Computed values

Calculations on MgCu2-type EuAl₂ with GGA-PBEsol (remark: other calculations of this phase find no net moment) yield a magnetic moment of 6.96 μB/formula unit.

With rev-vdW-DF2, we obtain for hafnium triselenide (HfSe₃) [P2₁/m, no. 11] a magnetic moment per formula unit of 0.00 μB.